DFT results

Within r2SCAN+rVV10, GeP (#164) is found to have an energy above hull of 22 meV/atom, a cohesive energy of 3.80 eV/atom, a states at Fermi level of 0.03 per eV per atom, an unenhanced Sommerfeld coefficient of 0.12 mJ/(mol K²) and a density of 3.94 g/cm³. Measurements on GeP (tetragonal high-pressure phase (distorted NaCl), quenched, I4mm) find a density of 4.9 g/cm³ (X-ray density).

ScPdPtAl (F-43m) was studied in r²SCAN, where its energy above hull equals 21 meV/atom, its cohesive energy equals 5.46 eV/atom, its states at Fermi level equals 0.44 per eV per atom, its unenhanced Sommerfeld coefficient equals 4.16 mJ/(mol K²), its density equals 9.73 g/cm³ and its formation energy with spin-orbit coupling equals -1.096 eV/atom.